Calculated properties

crystal & symmetry & theory & result \\
\hline
Ac2NiCoO6 & R-3, No. 148 & r2SCAN+U & electric field gradient V_zz at Ni 0.31 ×10²¹ V/m²; asymmetry parameter of the electric field gradient at Ni 0.00; unsigned quadrupole coupling constant (QCC) of Ni 1.20 MHz; highest Ni NQR frequency 0.598 MHz; electric field gradient V_zz at Co 12.0 ×10²¹ V/m²; asymmetry parameter of the electric field gradient at Co 0.00 \\
LaCo2BP & I4mm, No. 107 & r2SCAN meta-GGA & electric field gradient V_zz at P -0.27 ×10²¹ V/m²; asymmetry parameter of the electric field gradient at P 0.00 \\
FrTlCl3 & Fm-3m, No. 225 & r2SCAN+rVV10 & electric field gradient V_zz at Fr 0.00 ×10²¹ V/m²; electric field gradient V_zz at Cl 13.7 ×10²¹ V/m²; asymmetry parameter of the electric field gradient at Cl 0.00; unsigned quadrupole coupling constant (QCC) of Cl 27.1 MHz; highest Cl NQR frequency 13.6 MHz \\
Mo2FeNi6 & C2/m, No. 12 & r2SCAN meta-GGA & electric field gradient V_zz at Mo 1.95 ×10²¹ V/m²; asymmetry parameter of the electric field gradient at Mo 0.50; unsigned quadrupole coupling constant (QCC) of Mo 1.04 MHz; highest Mo NQR frequency 0.297 MHz; electric field gradient V_zz at Fe 1.25 ×10²¹ V/m²; asymmetry parameter of the electric field gradient at Fe 0.06 \\